First-principles data

1. InCrBr6 (C2): r2SCAN+U+rVV10 quadrupole coupling size (Cr) 0.941 MHz, highest NQR line (Cr) 0.471 MHz
2. In2O6TiZn (R3, #146): DFT-r2SCAN quadrupole coupling size (Ti) 15.2 MHz, highest NQR line (Ti) 3.25 MHz
3. CaIn (Cmmm, #65): DFT-r2SCAN quadrupole coupling size (In) 85.4 MHz, highest NQR line (In) 14.0 MHz
4. CsCaYI6 (P-31c): r2SCAN+rVV10 quadrupole coupling size (I) 194 MHz, highest NQR line (I) 51.4 MHz
5. Mn2Co2NiRhGa2 (P-4m2): DFT-r2SCAN quadrupole coupling size (Ni) 0.482 MHz, highest NQR line (Ni) 0.241 MHz, field gradient Vzz (Rh) -0.31 ×10²¹ V/m², field gradient's asymmetry (Rh) 0.00, field gradient Vzz (Ga) 1.85 ×10²¹ V/m², field gradient's asymmetry (Ga) 0.77
6. Ni5CuGa3 (P63/mcm): DFT-r2SCAN quadrupole coupling size (Ga) 20.9 MHz, highest NQR line (Ga) 10.8 MHz